HSE06 predicts that ZnNbPt2 in P4/mmm has a lowest q = 0 optical phonon frequency ν_opt (minus sign if imaginary) of 89.83 cm⁻¹.

r²SCAN with HSE06 band edges gives a Ca_{i} center in gamma-Ca2GeO4 (growth conditions most conducive to defect formation) (remark: further charges may be stable) a ΔEf(q = +2) with the Fermi energy at the VBM of -4.37 eV and a ΔEf(q = 0) with the Fermi energy at the VBM of 3.89 eV.

r²SCAN gives Sr3Zn3Al in C2/m an electronic DOS at the Fermi energy of 0.64 per eV per atom.

r²SCAN+rVV10 gives Sb in Pm-3m (remark: metallic, and in good metals electrons carry most of the heat) a B/G of 2.09, a P-wave velocity VP of 3.86 km/s, a S-wave velocity VS of 2.09 km/s, a mean sound speed of 2.33 km/s, a θ_Debye of 225 K and a lower limit of lattice thermal conductivity of 0.47 W/mK. Measurements on Sb (R-3m) find a longitudinal speed of sound of 3.4 km/s (solid, probably near melting point) and a Debye temperature of 211 K (low-temperature value). Measurements on Sb (α-As type, R-3m) find a transverse speed of sound of 1.8 km/s.